DFT results

Task: estimate the r2SCAN+rVV10 result for Y4P3S (R-3m).
Answer: E_f -2.04 eV atom⁻¹

Q: What does r2SCAN+U give for LaTi3O7 (P21/m)?
A: The E_f is -3.44 eV atom⁻¹.

Q: What does r²SCAN give for La5Ge2C2 (Pbam)?
A: The E_f is -0.66 eV atom⁻¹.

Task: estimate the r²SCAN result for AgSF (P-1).
Answer: E_f -0.74 eV atom⁻¹

Q: What does HSE06 give for NaSnPO5 (C2/c)?
A: The E_f is -2.16 eV atom⁻¹.

Task: estimate the r²SCAN result for Cs2(O2)F6 (P1).
Answer: E_f -1.24 eV atom⁻¹

Task: estimate the r²SCAN result for ScRh2As2 (I4/mmm).
Answer: E_f -0.73 eV atom⁻¹

Task: estimate the PET-OMAD-S (machine-learned potential) result for Ag2HgPbSTe3 (Cm).
Answer: E_f -0.04 eV atom⁻¹

Q: What does PET-OMAD-S (machine-learned potential) give for TiRuAl5 (P4/mmm)?
A: The E_f is -0.44 eV atom⁻¹.

Task: estimate the r²SCAN result for Tl4PbBi3 (P3m1).
Answer: E_f -0.02 eV atom⁻¹

Task: estimate the r2SCAN+rVV10 result for AgIn3P2Se2 (P-4m2).
Answer: E_f -0.42 eV atom⁻¹

Q: What does r2SCAN+SOC give for CaYIr4 (F-43m)?
A: The E_f is -0.74 eV atom⁻¹.

Q: What does r²SCAN give for Li2ThAu4 (I4/mmm)?
A: The E_f is -0.68 eV atom⁻¹.

Task: estimate the r²SCAN result for UIr2Ge2 (P4/nmm).
Answer: E_f -0.65 eV atom⁻¹

Task: estimate the PET-OMat-S (machine-learned potential) result for Ba2CuAu (R3m).
Answer: E_f -0.38 eV atom⁻¹

Task: estimate the r²SCAN result for Mg5OSe4 (Immm).
Answer: E_f -1.56 eV atom⁻¹

Q: What does MS1 give for Ba3GeO5 (P-43m)?
A: The E_f is -2.61 eV atom⁻¹.

Task: estimate the r2SCAN+U result for CuMnTeO6 (Pc).
Answer: E_f -1.28 eV atom⁻¹

Task: estimate the r²SCAN result for Tb2PdAg (Fm-3m).
Answer: E_f -0.61 eV atom⁻¹

Task: estimate the r2SCAN+rVV10 result for gamma′-Fe4N.
Answer: E_f -0.08 eV atom⁻¹
In experiments on Fe4N (Pm-3m), the formation enthalpy is -11.1 kJ/mol (γ', 298 K).

Q: What does r²SCAN give for Ca2PdPt5Al4 (Cmmm)?
A: The E_f is -1.09 eV atom⁻¹.

Q: What does r2SCAN+rVV10 give for LaZrSe3 (C2/m)?
A: The E_f is -1.89 eV atom⁻¹.

Q: What does PBEsol give for Zr5Ge3O (P63/mcm)?
A: The E_f is -1.38 eV atom⁻¹.

Task: estimate the r2SCAN+rVV10, corrected for spin-orbit coupling result for TlGaTe2 (I4/mcm).
Answer: E_f -0.40 eV atom⁻¹